Simulation summary

| Compound | Symmetry | Theory | Result |
|---|---|---|---|
| Sc3PtGa2Al3 | #189 | r²SCAN | Sc 3d projected DOS at the Fermi level (states/eV per Sc atom) 0.48; Pt 5d projected DOS at the Fermi level (states/eV per Pt atom) 0.073; Ga 4s projected DOS at the Fermi level (states/eV per Ga atom) 0.008; Ga 4p projected DOS at the Fermi level (states/eV per Ga atom) 0.083; Al 3p projected DOS at the Fermi level (states/eV per Al atom) 0.11 |
| Nb3V2Rh | #65 | r²SCAN | Nb 4d projected DOS at the Fermi level (states/eV per Nb atom) 0.43; V 3d projected DOS at the Fermi level (states/eV per V atom) 0.82; Rh 4d projected DOS at the Fermi level (states/eV per Rh atom) 0.35 |
| Mg3Ag4In2Ga2 | #164 | r²SCAN | Ag 4d projected DOS at the Fermi level (states/eV per Ag atom) 0.056; In 5s projected DOS at the Fermi level (states/eV per In atom) 0.098; In 5p projected DOS at the Fermi level (states/eV per In atom) 0.54; Ga 4s projected DOS at the Fermi level (states/eV per Ga atom) 0.065; Ga 4p projected DOS at the Fermi level (states/eV per Ga atom) 0.61 |
| ZrPd | #63 | r²SCAN | Zr 4d projected DOS at the Fermi level (states/eV per Zr atom) 0.67; Pd 4d projected DOS at the Fermi level (states/eV per Pd atom) 0.11 |
| ScCrPt6 | #123 | r²SCAN | Sc 3d projected DOS at the Fermi level (states/eV per Sc atom) 0.29; Cr 3d projected DOS at the Fermi level (states/eV per Cr atom) 1.73; Pt 5d projected DOS at the Fermi level (states/eV per Pt atom) 0.96 |
| Zr2PdPtAl2 | #187 | r²SCAN | Zr 4d projected DOS at the Fermi level (states/eV per Zr atom) 0.86; Pd 4d projected DOS at the Fermi level (states/eV per Pd atom) 0.21; Pt 5d projected DOS at the Fermi level (states/eV per Pt atom) 0.26; Al 3p projected DOS at the Fermi level (states/eV per Al atom) 0.42 |
| Sc2Ni | #189 | r²SCAN | Sc 3d projected DOS at the Fermi level (states/eV per Sc atom) 1.10; Ni 3d projected DOS at the Fermi level (states/eV per Ni atom) 0.38 |
| VCoPt2 | P4/mmm | r²SCAN | V 3d projected DOS at the Fermi level (states/eV per V atom) 1.16; Co 3d projected DOS at the Fermi level (states/eV per Co atom) 0.87; Pt 5d projected DOS at the Fermi level (states/eV per Pt atom) 0.26 |
| Y2Ga3Al3 | #47 | r²SCAN | Y 4d projected DOS at the Fermi level (states/eV per Y atom) 0.45; Ga 4s projected DOS at the Fermi level (states/eV per Ga atom) 0.11; Ga 4p projected DOS at the Fermi level (states/eV per Ga atom) 0.22; Al 3p projected DOS at the Fermi level (states/eV per Al atom) 0.23 |
| Y5PtIn4 | P4/mmm | r²SCAN | Y 4d projected DOS at the Fermi level (states/eV per Y atom) 0.69; Pt 5d projected DOS at the Fermi level (states/eV per Pt atom) 0.24; In 5s projected DOS at the Fermi level (states/eV per In atom) 0.045; In 5p projected DOS at the Fermi level (states/eV per In atom) 0.28 |
| Nb2PdPt3 | #25 | r²SCAN | Nb 4d projected DOS at the Fermi level (states/eV per Nb atom) 0.87; Pd 4d projected DOS at the Fermi level (states/eV per Pd atom) 0.25; Pt 5d projected DOS at the Fermi level (states/eV per Pt atom) 0.29 |
| Sc12Co5Sn | #71 | r²SCAN | Sc 3d projected DOS at the Fermi level (states/eV per Sc atom) 0.53; Co 3d projected DOS at the Fermi level (states/eV per Co atom) 0.32; Sn 5s projected DOS at the Fermi level (states/eV per Sn atom) 0.009; Sn 5p projected DOS at the Fermi level (states/eV per Sn atom) 0.10 |
| YSc2Ag6 | #12 | r²SCAN | Y 4d projected DOS at the Fermi level (states/eV per Y atom) 0.58; Sc 3d projected DOS at the Fermi level (states/eV per Sc atom) 0.94; Ag 4d projected DOS at the Fermi level (states/eV per Ag atom) 0.037 |
| Ba2Zn4Ge3Si | P-4m2 | r²SCAN | Ba 5d projected DOS at the Fermi level (states/eV per Ba atom) 0.21; Zn 3d projected DOS at the Fermi level (states/eV per Zn atom) 0.015; Ge 4s projected DOS at the Fermi level (states/eV per Ge atom) 0.024; Ge 4p projected DOS at the Fermi level (states/eV per Ge atom) 0.46; Si 3p projected DOS at the Fermi level (states/eV per Si atom) 0.41 |
| ZrTiCuZn | #28 | r²SCAN | Zr 4d projected DOS at the Fermi level (states/eV per Zr atom) 0.99; Ti 3d projected DOS at the Fermi level (states/eV per Ti atom) 0.94; Cu 3d projected DOS at the Fermi level (states/eV per Cu atom) 0.14; Zn 3d projected DOS at the Fermi level (states/eV per Zn atom) 0.016 |
| Zr3Ag | Pm-3n | r²SCAN | Zr 4d projected DOS at the Fermi level (states/eV per Zr atom) 1.45; Ag 4d projected DOS at the Fermi level (states/eV per Ag atom) 0.11 |
| LiY4S5 | #87 | r²SCAN | Y 4d projected DOS at the Fermi level (states/eV per Y atom) 0.61; S 3p projected DOS at the Fermi level (states/eV per S atom) 0.057 |
| Sr7Ru4O19 | #12 | r²SCAN | Sr 4d projected DOS at the Fermi level (states/eV per Sr atom) 0.056; Ru 4d projected DOS at the Fermi level (states/eV per Ru atom) 1.15; O 2p projected DOS at the Fermi level (states/eV per O atom) 0.36 |
| Sr3Ni2Cu2Sb4 | #164 | r2SCAN+rVV10 | Sr 4d projected DOS at the Fermi level (states/eV per Sr atom) 0.41; Ni 3d projected DOS at the Fermi level (states/eV per Ni atom) 0.87; Cu 3d projected DOS at the Fermi level (states/eV per Cu atom) 0.074; Sb 5s projected DOS at the Fermi level (states/eV per Sb atom) 0.021; Sb 5p projected DOS at the Fermi level (states/eV per Sb atom) 0.44 |
| HoPt2 | #227 | r²SCAN | Ho 5d projected DOS at the Fermi level (states/eV per Ho atom) 0.50; Pt 5d projected DOS at the Fermi level (states/eV per Pt atom) 0.25 |
| Sc4Mg3Pt | #123 | r²SCAN | Sc 3d projected DOS at the Fermi level (states/eV per Sc atom) 0.88; Pt 5d projected DOS at the Fermi level (states/eV per Pt atom) 0.18 |
| Ti2CoPt | #10 | r²SCAN | Ti 3d projected DOS at the Fermi level (states/eV per Ti atom) 0.77; Co 3d projected DOS at the Fermi level (states/eV per Co atom) 0.27; Pt 5d projected DOS at the Fermi level (states/eV per Pt atom) 0.30 |
| LaAu4Zn9 | #140 | r²SCAN | La 5d projected DOS at the Fermi level (states/eV per La atom) 1.07; La 4f projected DOS at the Fermi level (states/eV per La atom) 0.14; Au 5d projected DOS at the Fermi level (states/eV per Au atom) 0.064; Zn 3d projected DOS at the Fermi level (states/eV per Zn atom) 0.006 |
| YCr6Ge6 | #38 | r²SCAN | Y 4d projected DOS at the Fermi level (states/eV per Y atom) 0.38; Cr 3d projected DOS at the Fermi level (states/eV per Cr atom) 0.44; Ge 4s projected DOS at the Fermi level (states/eV per Ge atom) 0.024; Ge 4p projected DOS at the Fermi level (states/eV per Ge atom) 0.12 |